Calculated properties

| formula | symmetry | case | functional | AMSET-predicted Seebeck coefficient α at nh = 10¹⁹ cm⁻³ and T = 600 K [uV/K] | p-type PF_max (AMSET, 600 K) [μW/(cm K²)] | maximum p-type power factor along the best axis at 600 K from AMSET [μW/(cm K²)] | p-type power factor anisotropy at 600 K (AMSET, best-axis peak over worst-axis value at the same doping) | peak p-type ZT at 600 K with an assumed lattice thermal conductivity |
|---|---|---|---|---|---|---|---|---|
| Rb2LiSb (rubidium lithium antimonide) | P63/mmc | temperature: 600, bands: hse06, carriers: holes, doping: 19 | AMSET without the carriers' screening of phonons (r2SCAN's bands fitted to HSE06's, with spin-orbit coupling) | 366 | 2.4 | 3.1 | 3.5 | 0.13 |